Simulation summary

According to the learned potential PET-MAD, at its own relaxed structure and not DFT's, Sc2Si2N4Se (space group C2/c) has a MLIP-relaxed volume of 14.87 A^3/atom, a MLIP formation energy (MLIP-relaxed structures) of -1.505 eV/atom and a machine-learned force field energy above the hull of competing phases at MLFF-optimised geometries of 173 meV atom⁻¹.